Computed values

Calculations on Ge2MgPt [Cmcm] with r2SCAN meta-GGA yield a CIELAB lightness L* of 79, a redness (a*) of 2, a b* (CIELAB color) of -3 and a CIELAB chroma of 4. Calculations on CaCrF6In2 [Pmmn] with r2SCAN+U yield a shortest Cr–F bond length of 1.96 Å, a shortest Ca–F bond length of 2.21 Å and a shortest In–F bond length of 2.33 Å. Calculations on Nb(S2)(P2S6) [Cmce] with r2SCAN + SOC (remark: The undoped crystal's own electrons and holes change the coefficient by 10 μV/K or more up to 10¹⁸ per cm³ at 900 K, and the second set's often at heavier doping and lower temperature too. Those values hang on the gap, and on giving electrons and holes the same relaxation time. r2SCAN usually makes a gap too narrow. HSE06 gives these bands a gap of 2.25 eV; The holes are so heavy that they may hop rather than move in bands, which the calculation assumes) yield an intrinsic thermopower at 900 K of -776 μV K⁻¹. Calculations on NbTa4Ti [F-43m] with r2SCAN meta-GGA yield a cell volume per atom of 18.7 Å^3/atom. Calculations on AuGdMg [P-62m] with r2SCAN meta-GGA yield a Drude plasma frequency of 2.12 eV, a vF,rms of 2.42 ×10⁵ m/s, a ρ0λ product of 30.7 ×10⁻¹⁶ Ω m², a lowest free-carrier plasma energy of 1.99 eV, a Drude plasma energy (maximum over directions) of 2.35 eV and a resistivity–mean free path product along the best axis of 24.8 ×10⁻¹⁶ Ω m². Calculations on the Al 2p3/2 photoelectron line of mullite-type Al4Bi2O9 with HSE06 hybrid DFT yield an EB referred to the valence-band maximum (VBM) of 71.10 eV. With DD-RSH-CAM, we obtain for Mg_Sc in ordered Sc0.25Ga0.75N [Cm] (remark: further charges may be stable) a (0/3+) defect level above the top of the valence band of 0.62 eV, a (0/3+) defect level below the bottom of the conduction band of 3.12 eV, a (-/0) defect level above the top of the valence band of 0.98 eV and a (-/0) defect level below the bottom of the conduction band of 2.77 eV. With r2SCAN + SOC, we obtain for Au2Se4SnSr [I222] (remark: The undoped crystal's own electrons and holes change the coefficient by 10 μV/K or more up to 10¹⁸ per cm³ at 900 K, and the second set's often at heavier doping and lower temperature too. Those values hang on the gap, and on giving electrons and holes the same relaxation time. r2SCAN usually makes a gap too narrow. HSE06 gives these bands a gap of 1.28 eV) an intrinsic electrical conductivity divided by the relaxation time at 600 K of 0.00061 ×10¹⁸ per Ω m s and an intrinsic electrical conductivity divided by the relaxation time at 900 K of 0.022 ×10¹⁸ per Ω m s. Calculations on As2Ba2Ni [C2/m] with r2SCAN+rVV10 yield a rigidity modulus of 28.9 GPa, an E-modulus of 73.0 GPa, a Poisson ratio of 0.26, a density ρ of 5.91 g/cc, a bulk modulus of elasticity of 50.9 GPa and an elastic anisotropy (universal index) of 0.18. Calculations on Cl8MgRb6 [Fm-3m] with r2SCAN + SOC yield an Eg (r2SCAN+SOC) of 5.25 eV. With HSE06 hybrid DFT, we obtain for CeLaN4Pr2 [P2/m] (remark: 4f levels left out) a theoretical band-gap energy of 0.00 eV. Calculations on FeGaIr2 [Fm-3m] with r2SCAN meta-GGA yield an occupation n_5d per Ir atom of 8.1, a centre of gravity of the occupied Ir 5d states with respect to the Fermi energy of -3.81 eV, an occupation n_3d per Fe atom of 6.4, a centre of gravity of the occupied Fe 3d states with respect to the Fermi energy of -4.46 eV, an occupation n_4s per Ga atom of 1.2 and a centre of gravity of the occupied Ga 4s states with respect to the Fermi energy of -8.69 eV.